Within DFT-PBE, cubic SnRuTi₂ (space group F4̄3m) is found to have a volume of the unit cell of 267.0 Å³, a number of formula units Z of 4 and a volume per atom of 16.69 Å³.
Within PBE+U, CoVO3F (space group Cmc21) is found to have a volume of the unit cell of 266.4 Å³, a number of atoms in the cell of 24 and a volume per atom of 11.10 Å³.
Within MS-B86bl, cubic AgTa₃ (space group Pm3̄n) is found to have a volume of the unit cell of 140.2 Å³ and a number of formula units Z of 2.
Within DFT-PBE, monoclinic Al₂Ga₃InP₆ (space group Pm) is found to have a volume of the unit cell (12 atoms) of 260.3 Å³.
hexagonal AuYGe (space group P6₃mc) was studied in rev-vdW-DF2, where its volume of the unit cell (6 atoms) equals 125.9 Å³ and its volume per atom equals 20.99 Å³.
Within DFT-r2SCAN, CaEu3Ni4 (space group Pmm2) is found to have a volume of the unit cell (Z = 1) of 178.9 Å³ and a volume per atom of 22.36 Å³.
Within DFT-r2SCAN, rhombohedral Cm₆ZrO₁₂ (space group R3̄) is found to have a volume of the unit cell (hexagonal axes) of 837.9 Å³ and a number of atoms in the cell of 57.
Within DFT-PBEsol, orthorhombic Pt₄CrTi (space group Pmmm) is found to have a volume of the unit cell (Z = 1) of 86.94 Å³ and a volume per atom of 14.49 Å³.